Calculated properties

| Compound | Space group | Method | Remark | Result |
|---|---|---|---|---|
| In₃GaP₃As | Cm | r2SCAN | - | unit cell volume 398.9 Å³; number of atoms in the cell 16 |
| intermetallic Zr₃Ga | Pmmn | HSE06 | - | volume of the conventional unit cell 167.6 Å³; number of formula units Z 2 |
| V₃O₂F₄ | P4₁2₁2 | r²SCAN+rVV10 | - | volume of the unit cell (36 atoms) 402.5 Å³ |
| palladium antimonide (Pd₈Sb) | I4/mmm | r2SCAN | - | cell volume V (18 atoms) 277.4 Å³ |
| barium copper phosphide (Ba₂CuP₂) | Cmc2₁ | PBEsol | - | cell volume V (20 atoms) 564.0 Å³ |
| Tl2Ga2SeTeS2 | Pma2 | PET-OMAD-S (machine-learned potential) | - | unit cell volume (16 atoms) 407.4 Å³ |
| Ga₂NP | P-3m1 | rVV10 | - | unit cell volume (8 atoms) 145.9 Å³; volume per atom 18.23 Å³ |
| cesium silver fluoride (Cs₂AgF₄) | Cmce | r²SCAN-L | - | volume of the conventional unit cell (28 atoms) 598.1 Å³ |
| intermetallic Hf₃Mn₂Pd | P4/mmm | BLYP | - | unit cell volume 103.2 Å³; number of atoms in the cell 6 |
| NaBa3Cu3P3 | R3m | r²SCAN+rVV10 | - | cell volume (hexagonal axes, Z = 3) 763.5 Å³ |
| Sc2In3BN6 | P3m1 | r2SCAN | - | volume of the conventional unit cell (Z = 1) 133.5 Å³ |
| monoclinic potassium chlorate(V) | - | HSE06 | - | volume of the conventional unit cell 181.7 Å³; number of atoms in the cell 10 |
| intermetallic CsLi₂Bi | Pmmn | SCAN | - | unit cell volume (Z = 2) 268.6 Å³ |
| sodium beryllium phosphide (NaBeP) | P4/nmm | PET-OMAD-S (machine-learned potential) | - | conventional cell volume (Z = 2) 93.40 Å³; volume per atom 15.57 Å³ |
| cadmium beryllium oxide (Cd₅Be₂O₇) | C2 | r2SCAN | - | volume of the unit cell (28 atoms) 354.2 Å³ |
| Al₄B₄N₇P | Pm | rVV10 | - | unit cell volume (16 atoms) 183.6 Å³ |
| intermetallic LaRhNiGa₂ | I-4m2 | PBEsol | - | cell volume V 177.0 Å³; number of atoms in the cell 10 |
| LaSiH | Cmcm | HSE06 | - | cell volume 213.8 Å³; number of formula units Z 4; volume per atom 17.82 Å³ |
| scandium indium gallium nitride (Sc₂InGa₂N₅) | I4mm | PBEsol | - | unit-cell volume 217.6 Å³; number of atoms in the cell 20 |
| Li₂SnTeO₆ | Pnn2 | HSE06 | - | volume of the unit cell 218.0 Å³; number of formula units Z 2 |
| strontium indium niobium oxide (Sr₂InNbO₆) | Fm-3m | SevenNet-0 (machine-learned potential) | - | cell volume V 568.3 Å³; number of atoms in the cell 40; volume per atom 14.21 Å³ |
| AuCu3-type UPb₃ | Pm-3m | CHGNet 0.3.0 (machine-learned potential) | not the ground state | unit cell volume 116.9 Å³; number of formula units Z 1; volume per atom 29.23 Å³ |
| strontium nickel silicide (SrNiSi₃) | I4mm | r2SCAN | - | conventional cell volume (Z = 2) 170.2 Å³ |
| NaH | Fm-3m | r2SCAN | - | volume of the unit cell (Z = 4) 110.3 Å³ |